Simulation summary

According to DFT (r2SCAN), CuAu2PS4 [P1] has a C44 of 27.2 GPa, a C55 of 24.4 GPa, a C66 of 18.0 GPa, a C14 of 2.2 GPa, a C15 of 4.4 GPa and a C16 of 7.5 GPa.
According to r²SCAN+rVV10, C11H15Cl2NO2 [P21] has a VB1–VB2 splitting of 0.01 eV.
At the DFT (r2SCAN) level, Ba₄Cu₂La₂O₉ [P4̄n2] shows a MFA critical temperature T_c of 410 K, a Θ_CW of -330 K, a magnon band width of 344 meV and a largest spin-wave velocity of 190 km/s.
At the DFT (r2SCAN) level, CaCu₄Sn [F4̄3m] shows a cell volume per atom of 15.5 Å³/atom.